Formula	Symmetry	Theory	Result
LN-type zinc metastannate	-	HSE06	unit-cell volume (hexagonal axes) 338.3 Å³; number of formula units Z 6
trigonal Ba₂SrZr₂PbO₉	P3̄m1, #164	r2SCAN	conventional cell volume (15 atoms) 224.3 Å³; volume per atom 14.95 Å³
orthorhombic PdFe₃	Cmmm, #65	PBEsol	cell volume 98.96 Å³; number of formula units Z 2
Mg4PdO5	C2/m	PBE	unit cell volume 202.8 Å³; number of formula units Z 2
δ′-Ti2N	I41/amd	LDA	cell volume 144.5 Å³; number of atoms in the cell 12
cubic Zn₂VO₄	Fd3̄m, #227	SOGGA	conventional cell volume (56 atoms) 586.0 Å³; volume per atom 10.46 Å³
monoclinic NbWTi₂O₈	Pm, #6	PET-OMat-S (machine-learned potential)	cell volume 138.4 Å³; number of atoms in the cell 12
trigonal ordered Sn₀.₅Ge₀.₅Te₂	P3̄m1, #164	rev-vdW-DF2	cell volume V (6 atoms) 177.6 Å³
ZrIr2Si2	I4/mmm	MS1	volume of the unit cell 153.3 Å³; number of formula units Z 2
rhombohedral La₂IrTe	R3̄m, #166	PBEsol	volume of the unit cell (hexagonal axes, 12 atoms) 348.9 Å³
orthorhombic MnAlSn	Pnma, #62	r2SCAN	unit cell volume (Z = 4) 183.3 Å³; volume per atom 15.28 Å³
Sc4CoCu2Ga	R-3m	r²SCAN+rVV10	conventional cell volume (hexagonal axes) 400.1 Å³; number of atoms in the cell 24; volume per atom 16.67 Å³
tetragonal Ti₄TaC₃N₂	I4/mmm, #139	r2SCAN	cell volume V 202.0 Å³; number of formula units Z 2
rhombohedral ordered AlP₀.₂As₀.₆Sb₀.₂	R3m, #160	PET-MAD-S 1.6+D3(BJ) (machine-learned potential)	cell volume V (hexagonal axes) 699.0 Å³; number of atoms in the cell 30; volume per atom 23.30 Å³
Mn5Si3O12	Ia-3d	LDA	cell volume (160 atoms) 1573 Å³; volume per atom 9.830 Å³
monoclinic IrPt₄Al₇	P2/m, #10	r2SCAN	volume of the conventional unit cell (12 atoms) 205.2 Å³
monoclinic ordered Sr₂ZnSb₀.₅As₀.₅Bi	Cm, #8	PBEsol	unit cell volume 623.5 Å³; number of atoms in the cell 20
vacancy-ordered double perovskite cesium hexachlorotungstate(IV)	Fm3̄m, #225	MACE-MPA-0 (machine-learned potential)	conventional cell volume (Z = 4) 1215 Å³
rhombohedral Ga₃InN₄	R3m, #160	r2SCAN	unit-cell volume (hexagonal axes) 297.3 Å³; number of formula units Z 3; volume per atom 12.39 Å³
monoclinic Al₄CoNi	P2/m, #10	PBEsol	cell volume 76.69 Å³; number of formula units Z 1
Co2P3O10	P21	r²SCAN+U	unit cell volume 342.0 Å³; number of formula units Z 2; volume per atom 11.40 Å³
tetragonal CrV₂O₆	P4₂/mnm, #136	r²SCAN+U	cell volume 175.9 Å³; number of atoms in the cell 18
KMnCl2F2	P4/mmm	r²SCAN+U	unit cell volume 121.6 Å³; number of formula units Z 1; volume per atom 20.26 Å³
hexagonal CoAg	P6̄m2, #187	PBEsol	cell volume 27.56 Å³; number of formula units Z 1; volume per atom 13.78 Å³
L12 YPt₃	-	r2SCAN	volume of the unit cell (4 atoms) 68.76 Å³
orthorhombic Tl₂CdInTe₅	Imm2, #44	r²SCAN+rVV10	unit cell volume (Z = 2) 621.7 Å³; volume per atom 34.54 Å³
orthorhombic HfReSi₂	Pbam, #55	r2SCAN	volume of the unit cell (Z = 12) 738.7 Å³
monoclinic CsCuAu₂S₂	C2/m, #12	r²SCAN+rVV10	unit-cell volume 326.6 Å³; number of atoms in the cell 12
trigonal CdSnF₆	P312, #149	LDA	unit cell volume (8 atoms) 109.4 Å³
orthorhombic MnPd₂	Pnma, #62	PBEsol	volume of the conventional unit cell (12 atoms) 170.5 Å³; volume per atom 14.21 Å³
orthorhombic ordered Mg₀.₇₅Zn₀.₂₅S	Cmmm, #65	r²SCAN-L	unit-cell volume (16 atoms) 272.8 Å³
monoclinic SnO₂ (tin dioxide)	C2/m, #12	r2SCAN	volume of the conventional unit cell (Z = 6) 230.8 Å³; volume per atom 12.82 Å³